{"compound": "wurtzite boron nitride", "method": "MS2", "conventional cell volume [Å³]": 23.38, "number of formula units Z": 2}
{"compound": "Zr2Cu2GeSiP2", "space_group": "P-4m2, No. 115", "method": "r2SCAN meta-GGA", "conventional cell volume [Å³]": 123.6, "number of formula units Z": 1}